With GGA-PBE, we obtain for monoclinic AlCl3 (C2/m, No. 12) a unit cell volume (16 atoms) of 427.2 Å³ and a volume per atom of 26.70 Å³.

With GGA-PBE, we obtain for monoclinic MoTiSnTe$_6$ (No. 8) a unit cell volume of 521.5 Å³ and a number of atoms in the cell of 18.

With GGA-PBEsol, we obtain for cubic CaBa$_3$ (No. 221) a unit cell volume of 192.1 Å³, a number of formula units Z of 1 and a volume per atom of 48.03 Å³.

Calculations on tetragonal LiCs$_3$Si$_5$ (No. 99) with r²SCAN yield a unit cell volume (Z = 1) of 356.6 Å³.

With r²SCAN, we obtain for NiPd2Pt7Sb2 (Cmmm) a unit cell volume of 389.0 Å³ and a number of atoms in the cell of 24.

Calculations on Nb5Hf (C2/m) with HSE yield a unit cell volume (Z = 2) of 223.2 Å³ and a volume per atom of 18.60 Å³.

Calculations on Hf2C (R-3m) with GGA-PBEsol (remark: doubtful: two programs disagree under PBEsol) yield a unit cell volume (hexagonal axes) of 143.4 Å³, a number of formula units Z of 3 and a volume per atom of 15.93 Å³.

With r2SCAN+U, we obtain for rhombohedral TaFeZn$_2$O$_6$ (No. 146) a unit cell volume (hexagonal axes) of 320.1 Å³ and a number of atoms in the cell of 30.